Within DFT (r2SCAN), Na6As2S7 (space group R3) is found to have a conventional cell volume (hexagonal axes) of 1029 Å³ and a number of atoms in the cell of 45. WSe2 (tungsten selenide) (space group R3m) was studied in DFT-PBE, where its unit cell volume (hexagonal axes, Z = 3) equals 221.8 Å³.